First-principles data

## NbMoS2Se2 [P-6m2], Sb_Se center, 1 out of 8
rev-vdW-DF2 results
remark: doubtful: it includes the strain energy of another functional's geometry
substitution energy: 1.34 eV

## K3TaO8 [I-42m], Na_K center (8-fold site), 1 out of 6
r2SCAN results
remark: doubtful: it includes the strain energy of another functional's geometry
substitution energy: 0.63 eV